DFT results

hybrid DFT (HSE06) predicts that Cu4O5Pt [P2/m] has an electronic permittivity of 5.92, a refractive index of 2.43, a birefringence of 0.205, a reflectance below the gap of 0.174 and an electronic polarisability of 16.6 Å³ per formula unit.
DFT (r2SCAN) predicts that Fe2Ni5Pt2 [C2/m] has a states at the Fermi level per eV per atom of its element (Fe 3d) of 0.63, a states at the Fermi level per eV per atom of its element (Ni 3d) of 0.77 and a states at the Fermi level per eV per atom of its element (Pt 5d) of 0.36.
DFT (r2SCAN) predicts that Ca3LaPt2 [Pmc21] has a states at the Fermi level per eV per atom of its element (Ca 3d) of 0.44, a states at the Fermi level per eV per atom of its element (La 5d) of 1.31, a states at the Fermi level per eV per atom of its element (La 4f) of 0.096 and a states at the Fermi level per eV per atom of its element (Pt 5d) of 0.12.
DFT (r2SCAN) predicts that AlCuGeSe4 [I-4] (temp. 300 K) has a lattice thermal conductivity (a) of 6.7 W/(m K), a lattice thermal conductivity (b) of 6.7 W/(m K) and a lattice thermal conductivity (c) of 7.5 W/(m K).